Calculated properties

[r²SCAN] EuOs4B4 (P42/n): mass density = 13.87 g/cc, energy relative to the most stable decomposition products = -14 meV/atom, cohesive energy = 6.97 eV atom⁻¹, density of states at the Fermi energy = 0.64 per eV per atom